With r²SCAN+D4, we obtain for Ta2O3Cl4 in #12 a unit cell volume (Z = 2) of 397.4 Å³. Calculations on zinc silicon arsenide in #115 with DFT-r2SCAN yield a volume of the conventional unit cell (Z = 1) of 85.72 Å³. With DFT (LDA), we obtain for In3CuSn in #8 a conventional cell volume of 221.3 Å³ and a number of atoms in the cell of 10. With DFT-r2SCAN, we obtain for Mg3Ta4O12F2 in #15 a volume of the conventional unit cell of 957.6 Å³ and a number of atoms in the cell of 84. Calculations on SiSn in #160 with AM05 yield a unit cell volume (hexagonal axes) of 656.7 Å³, a number of formula units Z of 12 and a volume per atom of 27.36 Å³. With DFT-PBEsol, we obtain for layered LiRhO2 a volume of the unit cell (hexagonal axes, 12 atoms) of 112.0 Å³. With r²SCAN+D3(BJ)-ATM, we obtain for TiGeO4 in #82 a unit cell volume (12 atoms) of 235.6 Å³. With MACE-MPA-0 (machine-learned potential), we obtain for MnRhBi3 in #65 a conventional cell volume of 516.7 Å³ and a number of formula units Z of 4. With DFT-r2SCAN, we obtain for URu3Si2 in #191 a conventional cell volume (6 atoms) of 95.70 Å³. With DFT-PBEsol, we obtain for MnCrF4 in Cmmm a unit cell volume (Z = 2) of 150.0 Å³. With SevenNet-l3i5 (machine-learned potential), we obtain for Nb2Ru in #140 a volume of the unit cell (12 atoms) of 211.7 Å³ and a volume per atom of 17.64 Å³. Calculations on ScLuTi2O6 in #164 with DFT-PBE yield a unit cell volume of 120.6 Å³, a number of formula units Z of 1 and a volume per atom of 12.06 Å³. With SevenNet-0 (machine-learned potential), we obtain for BaSrBi in I4/mmm a volume of the conventional unit cell of 518.3 Å³, a number of atoms in the cell of 12 and a volume per atom of 43.19 Å³. With DFT-PBEsol, we obtain for Rb4K8SbAsBi2 in #44 a cell volume V of 1412 Å³ and a number of atoms in the cell of 32. With MS2, we obtain for cubic perovskite barium zirconate a unit cell volume of 74.02 Å³, a number of formula units Z of 1 and a volume per atom of 14.80 Å³. With DFT-PBEsol, we obtain for α-GeTe in R3m a unit cell volume (hexagonal axes, Z = 3) of 161.8 Å³. Calculations on La3BeInS7 in P63 with DFT-r2SCAN yield a conventional cell volume (24 atoms) of 559.9 Å³ and a volume per atom of 23.33 Å³. Calculations on Sc2CoAgAl4 in #38 with SevenNet-0 (machine-learned potential) yield a conventional cell volume of 274.3 Å³ and a number of atoms in the cell of 16. Calculations on Y4Ga2O in #11 with DFT-r2SCAN yield a unit cell volume (14 atoms) of 341.6 Å³. With BEEF-vdW, we obtain for LaV2Si2C in #123 a volume of the unit cell (6 atoms) of 93.03 Å³. With r²SCAN+rVV10, we obtain for CdBiAs in #1 a conventional cell volume (Z = 2) of 157.6 Å³ and a volume per atom of 26.27 Å³. With rev-vdW-DF2, we obtain for SrNiSi in #129 a conventional cell volume of 137.4 Å³, a number of formula units Z of 2 and a volume per atom of 22.90 Å³. With DFT (LDA), we obtain for InB3As2SbP in #6 a unit cell volume (Z = 1) of 144.9 Å³. With r²SCAN+rVV10, we obtain for Rb3TlAsTe4 in #143 a cell volume V of 711.5 Å³ and a number of atoms in the cell of 18.